Calculated properties

1. tetragonal CdFeRhSc in I4̄m2, no. 119: optB86b-vdW density of states within about 0.4 eV of the Fermi level 1.165 states/eV per atom, spin polarisation near the Fermi level -68.80 %, largest spin moment on one atom 1.944 μB
2. orthorhombic ordered AuBr₀.₇₅Cl₀.₂₅ in Cmm2, no. 35: r²SCAN+rVV10 volume 26.5 Å³ per atom
3. NdCuO3 in R-3c: r²SCAN+U volume 11.2 Å³ per atom
4. hexagonal MoTaC₂ in P6̄, no. 174: DFT-PBEsol bulk modulus 299 GPa
5. orthorhombic CrZrSi₂ in Pbam, no. 55, neutral vacancy on the Zr sublattice, Wyckoff 8i, x = 0.17, y = 0.45, z = 0.25, zirconium-rich growth: DFT (r2SCAN) formation energy 3.81 eV
6. AgFeO2 in C2/c: r²SCAN+U rms displacement along one axis at 0 K (Ag) 0.043 Å, rms displacement along one axis at 0 K (Fe) 0.041 Å, rms displacement along one axis at 0 K (O) 0.054 Å
7. tetragonal Al₄Co₆NbTa in I4/mmm, no. 139: AM05 density of states within about 0.4 eV of the Fermi level 0.603 states/eV per atom
8. CrPd2Pt5 in I4/mmm: DFT (r2SCAN) bulk modulus 230 GPa
9. orthorhombic RuAsP in Pmn2₁, no. 31, C incorporated on the P sublattice, optimal growth conditions for forming the defect: r²SCAN with HSE06 band edges (remark: further charges may be stable) formation energy with Fermi level at valence band top (charge +1) 2.60 eV, formation energy with Fermi level at valence band top (charge -1) 3.91 eV
10. Ga3AlN3Sb in Cm, -2.4% biaxial strain in the (001) plane: hybrid DFT (HSE06) (remark: doubtful) calculated smallest direct gap 0.452 eV
11. SrRu1.5As0.5O6 in P-31m, random alloy: DFT (r2SCAN) formation energy -1.73 eV per atom
12. tetragonal SnCoAg₂S₄ in I4̄, no. 82, under biaxial strain of +1% in the (001) plane: DFT (r2SCAN) lattice constant a 5.824 Å, lattice constant c 10.68 Å, density 4.783 g/cm³, mean distance to the nearest neighbour 2.370 Å, shortest distance from Co to its first shell of neighbours 2.281 Å, longest distance from Co to its first shell of neighbours 2.281 Å
13. orthorhombic Rh₂Ca₄Ba in Ima2, no. 46: DFT (r2SCAN) states at the Fermi level 0.58 per eV per atom
14. trigonal ordered Ge₀.₇₅Si₀.₂₅O₂ in P3₂21, no. 154, germanium 3d core state, reference: germanium, in space group 227: DFT (r2SCAN) binding energy from the valence band top 28.57 eV, binding energy shift -0.79 eV, initial state part of the shift -2.28 eV, screening part of the shift 1.49 eV
15. orthorhombic SnZnMgO₄ in Imma, no. 74: hybrid DFT (HSE06) calculated least direct gap 3.94 eV, calculated band gap with spin-orbit coupling 3.94 eV
16. monoclinic Al₂InP₃ in Cc, no. 9, Er incorporated on the In sublattice, optimal growth conditions for forming the defect: r²SCAN with HSE06 band edges formation energy with Fermi level at valence band top (charge 0) 1.86 eV, formation energy with Fermi level at valence band top (charge -2) 7.40 eV
17. Cs2AuH2 in I4/mmm, (112) surface: r²SCAN+rVV10 work function 2.00 eV
18. tetragonal BiLaO₂Te in I4mm, no. 107, temperature: 300 K: DFT (r2SCAN) lattice thermal conductivity (a) 2.3 W/(m K), lattice thermal conductivity (b) 2.3 W/(m K), lattice thermal conductivity (c) 0.68 W/(m K)
19. 1T-Gd2CCl2 in P-3m1, at 300 K: r²SCAN+rVV10 median speed (heat carriers along the worst direction) 1.9 km/s, median lifetime (heat carriers along the worst direction) 120 ps
20. RbMgAuSe2 in Cmme: r²SCAN+rVV10 bulk over shear modulus 2.68, longitudinal sound speed 2.61 km/s, transverse sound speed 1.30 km/s, mean sound speed 1.46 km/s, Debye temperature 144 K, minimum lattice thermal conductivity 0.32 W/(m K)
21. K8MnGa4Al3O16(OH)4 in P1, (001) surface, no spin: DFT (r2SCAN) surface energy 0.13 J/m²
22. orthorhombic Zn₉Y₃Ge₂ in Immm, no. 71: DFT (r2SCAN) width of hyperbolic range 0.00 eV, mean interband ε2 from 800 to 2500 nm 43
23. trigonal Ag₅ZrO₃ in P31m, no. 157: DFT (r2SCAN) density of states within about 0.2 eV of the Fermi level 0.145 states/eV per atom, shear modulus (Hill average) 11.56 GPa, Young's modulus (Hill average) 33.16 GPa, elastic constant C11 102.8 GPa, elastic constant C12 71.74 GPa, elastic constant C13 67.85 GPa
24. Ruddlesden–Popper Sr3Ti2O7 in I4/mmm, Sr migration by the vacancy mechanism, charge: 2, path: the easiest: r²SCAN on a learned potential's paths migration barrier 1.77 eV
25. K2HgTe2 in I-42d: r²SCAN+rVV10 shear modulus 12 GPa, Young's modulus 30 GPa
26. monoclinic AlFe₂Li₅O₈ in C2, no. 5: r²SCAN+U calculated band gap 1.01 eV
27. La3CuSiS7 in P63, holes: r²SCAN + SOC Seebeck coefficient at 600 K (doping 1e+18 per cm³) 737 μV/K, Seebeck coefficient at 600 K (doping 1e+19 per cm³) 538 μV/K, Seebeck coefficient at 600 K (doping 1e+20 per cm³) 341 μV/K, Seebeck coefficient at 600 K (doping 1e+21 per cm³) 151 μV/K
28. monoclinic In₂S₃ in Cm, no. 8: r²SCAN+rVV10 electron mass (at 3° from the normal to the bc plane) 0.39 m_e, electron mass (along b) 0.41 m_e, electron mass (at 3° from c) 0.48 m_e
29. rhombohedral Er₆CsCI₁₂ in R3̄, no. 148, temperature: 600 K: r²SCAN+rVV10 lattice thermal conductivity (a) 0.28 W/(m K), lattice thermal conductivity (b) 0.28 W/(m K), lattice thermal conductivity (c) 0.34 W/(m K)
30. MnAlF5 in Cmcm: r²SCAN+U (remark: has imaginary modes) most imaginary phonon frequency -34 cm-1, highest phonon frequency 754 cm-1, highest longitudinal phonon frequency at gamma 754 cm-1
31. rhombohedral HfS₂ in R3̄m, no. 166, temperature: 600 K: r²SCAN+rVV10 frequency below which heat is carried (50%) 60 cm-1, frequency below which heat is carried (90%) 124 cm-1
32. triclinic YSc₃B₄O₁₂ in P1̄, no. 2: DFT (r2SCAN) elastic constant (C44) 87.7 GPa, elastic constant (C55) 117 GPa, elastic constant (C66) 55.5 GPa, elastic constant (C14) -8.2 GPa, elastic constant (C15) -2.8 GPa, elastic constant (C16) 6.2 GPa